According to DFT-r2SCAN, LiBaAlF<sub>6</sub> in P2<sub>1</sub>/c has an energy separation ΔE to the next valence band of 0.00 eV.

According to DFT-r2SCAN, MgIn2S4 in Fd-3m has an energy separation ΔE to the next valence band of 0.00 eV.

At the r²SCAN+rVV10 level, K<sub>2</sub>SeBr<sub>4</sub> in I4/mmm shows an energy separation ΔE to the next valence band of 0.77 eV.

At the r²SCAN+rVV10 level, BaSn<sub>3</sub>S<sub>4</sub> in Pm shows an energy separation ΔE to the next valence band of 0.44 eV.